Calculated properties

| Formula | Space group | Theory | Remark | Magnetic moment per formula unit [μB] |
|---|---|---|---|---|
| W2MnRu | Fm-3m | r2SCAN+SOC | another spin order may be lower | 2.26 |
| HfSn3 | #10 | r²SCAN | - | 0.00 |
| Pt2Rh | #62 | GGA-PBE | - | 0.00 |
| NaP3Rb | #69 | r²SCAN | - | 0.00 |
| Cs2Mg4Sb2Si | #139 | r²SCAN | - | 0.00 |
| AlKO2 | #122 | r²SCAN | - | 0.00 |
| Ni6Sb | #166 | r²SCAN | - | 0.00 |
| Pt2IrTeSe5 | P2/m | r²SCAN | - | 0.00 |
| NiGa2O4 | R3m | PBE+U | - | 0.00 |
| RbHf6(CN2)2F21 | Fmm2 | r2SCANh | - | 0.00 |
| Al2CuO4 spinel | - | r2SCAN+D3(BJ) | - | 1.00 |
| La6GaFeO2 | Fm-3m | r²SCAN | not the ground state | 3.28 |
| B2FeIr2Mo | #31 | RPBE | another spin order may be lower | 2.05 |
| ZnV3O8 | Iba2 | r2SCAN+U | - | 1.00 |
| CoNi7Pt4 | #2 | r²SCAN | - | 9.14 |
| MnN2Cl2 | C2/m | r2SCAN+rVV10 | - | 0.00 |
| Ti3SnO8 | Immm | r2SCAN+rVV10 | - | 0.00 |
| GeNi3O8 | #166 | r²SCAN | - | 0.00 |
| Mg7Ag12Ga | R3m | r²SCAN | - | 0.00 |
| CrO4Pd | #31 | r²SCAN | - | 0.00 |
| S7SeV4 | #160 | rVV10 | another spin order may be lower | 2.34 |
| CuPtTe2Cl | P3m1 | r2SCAN+rVV10 | - | 0.00 |
| CuPb3Zr5 | #193 | r²SCAN | - | 0.00 |
| Os4W | #11 | r²SCAN | - | 0.00 |